At the r2SCAN+rVV10 level, ZnSnAs2(110) [I-42d] deposited on Y2Si2O7(010) [C2/m] shows an ideal work of separation of 0.72 J/m^2, a shortest interatomic distance across the interface of 2.04 Å and a potential step due to the interface dipole of 2.45 eV.

According to r2SCAN+rVV10, RbHoO2(0001) [R-3m] deposited on Ba2SnO4(001) [I4/mmm] has an ideal work of separation of 0.218 J/m^2, a shortest interatomic distance across the interface of 3.22 Å and a potential step due to the interface dipole of 0.0795 eV.

At the r2SCAN+rVV10 level, GaN(110) [F-43m] deposited on TlSbTe2(10-14) [R-3m] shows an ideal work of separation of 1.05 J/m^2, a shortest interatomic distance across the interface of 2.25 Å and a potential step due to the interface dipole of 0.56 eV.

At the r2SCAN+rVV10 level, Y3Ge5(011) [Fdd2] deposited on InGa3N4(010) [Cm] [wurtzite (11-20)] (remark: this method failed a lab check: work of separation) shows an ideal work of separation of 1.86 J/m^2.

According to r2SCAN+rVV10, R-3 NiTiO3(0001) on R-3m Bi2Se3(0001) has an ideal work of separation of 0.549 J/m^2, a shortest interatomic distance across the interface of 2.63 Å and a potential step due to the interface dipole of 0.0945 eV.

At the r2SCAN+rVV10 level, ScNi2(110) [Fd-3m] deposited on ZnS(110) [F-43m] (remark: this method failed a lab check: work of separation) shows an ideal work of separation of 1.89 J/m^2.

According to r2SCAN+rVV10, Ge(110) [Fd-3m] deposited on Ba3V2O8(01-12) [R-3m] has an ideal work of separation of 0.80 J/m^2, a shortest interatomic distance across the interface of 2.00 Å and a potential step due to the interface dipole of 2.17 eV.

At the r2SCAN+rVV10 level, Y2C3(100) [I-43d] deposited on CaS(100) [Fm-3m] (remark: this method failed a lab check: work of separation) shows an ideal work of separation of 0.808 J/m^2.

According to r2SCAN+rVV10, CdSe(110) [F-43m] deposited on LaYO3(001) [Pnma] has an ideal work of separation of 1.14 J/m^2 and a shortest interatomic distance across the interface of 2.15 Å.

According to r2SCAN+rVV10, Ti5Si3(10-10) [P6_3/mcm] deposited on CrB(010) [Cmcm] has an ideal work of separation of 5.32 J/m^2, a shortest interatomic distance across the interface of 2.36 Å and a Φ(Ti5Si3) − Φ(CrB) of -0.61 eV.

According to r2SCAN+rVV10, Ni(001) bonded to corundum-structured In2O3(0001) (remark: this method failed a lab check: a work of adhesion's change between two substrates) has an ideal work of separation of 1.77 J/m^2, a work of adhesion (lesser of the work of separation and twice the metal surface energy) of 1.77 J/m^2 and a contact angle of 113 deg.

At the r2SCAN+rVV10 level, Pbcn FeAl3Si2(001) on P63/mmc AuSn(10-10) shows an ideal work of separation of 2.22 J/m^2, a shortest interatomic distance across the interface of 2.49 Å and a Φ(FeAl3Si2) − Φ(AuSn) of 0.20 eV.

At the r2SCAN+rVV10 level, NaBr(100) [Fm-3m] deposited on NiO(100) [Fm-3m] shows an ideal work of separation of 0.414 J/m^2, a shortest interatomic distance across the interface of 3.03 Å and a potential step due to the interface dipole of -0.717 eV.

According to r2SCAN+rVV10, Fm-3m Rh(111) on P63mc AlN(10-10), fit 2 (remark: this method failed a lab check: work of separation) has an ideal work of separation of 2.65 J/m^2.

According to r2SCAN+rVV10, TiO2(100) [P4_2/mnm] deposited on AlInP2(001) [P-4m2] [zincblende (100)] has an ideal work of separation of 0.41 J/m^2, a shortest interatomic distance across the interface of 2.17 Å and a potential step due to the interface dipole of 0.97 eV.

According to r2SCAN+rVV10, RuAs2(101) [Pnnm] deposited on Bi2OS2(001) [P4/nmm] has an ideal work of separation of 0.98 J/m^2 and a shortest interatomic distance across the interface of 2.34 Å.

According to r2SCAN+rVV10, GeTe(11-20) [R3m] deposited on NbFeSb(110) [F-43m], coincidence cell 2 has an ideal work of separation of 1.88 J/m^2, a shortest interatomic distance across the interface of 2.39 Å and a potential step due to the interface dipole of 0.619 eV.

At the r2SCAN+rVV10 level, Fm-3m CaS(100) on P4/nmm TmOI(001), fit 2 shows an ideal work of separation of 0.237 J/m^2, a shortest interatomic distance across the interface of 3.71 Å and a potential step due to the interface dipole of 0.223 eV.

At the r2SCAN+rVV10 level, MnSb(10-10) [P6_3/mmc] deposited on CuAlS2(101) [I-42d] (remark: this method failed a lab check: work of separation) shows an ideal work of separation of 0.633 J/m^2.

At the r2SCAN+rVV10 level, R-3m TlBiS2(0001) on Fm-3m Rb2PtCl6(111) shows an ideal work of separation of 0.18 J/m^2, a shortest interatomic distance across the interface of 3.48 Å and a potential step due to the interface dipole of -0.46 eV.

According to r2SCAN+rVV10, Fm-3m SrF2(111) on P-3m1 Li2CeP2(0001) has an ideal work of separation of 1.02 J/m^2, a shortest interatomic distance across the interface of 1.80 Å and a potential step due to the interface dipole of 0.168 eV.

According to r2SCAN+rVV10, AuZn(100) [Pm-3m] deposited on AlF3(01-12) [R-3c] (remark: this method failed a lab check: work of separation) has an ideal work of separation of 0.64 J/m^2.

According to r2SCAN+rVV10, AlN(10-10) [P6_3mc] deposited on AlGaN2(010) [Pmc2_1] [wurtzite (10-10)] has an ideal work of separation of 4.61 J/m^2, a shortest interatomic distance across the interface of 1.89 Å and a potential step due to the interface dipole of -0.39 eV.

According to r2SCAN+rVV10, RuAl(110) bonded to AlN(10−10) (remark: this method failed its lab check) has an ideal work of separation of 2.54 J/m^2, a work of adhesion (lesser of the work of separation and twice the metal surface energy) of 2.54 J/m^2 and a contact angle of 93 deg.